Simulation summary

compound, space group, functional, quadrupole asymmetry parameter for manganese, abs(CQ) for Mn [MHz], Mn NQR frequency ν_NQR (highest line) [MHz], O-site Vzz [×10²¹ V/m²], quadrupole asymmetry parameter for oxygen, abs(CQ) for O [MHz]
BaLa3Mn4O12, "Im-3m, #229", r²SCAN+U, 0.00, 5.94, 1.78, 7.42, 0.20, 4.59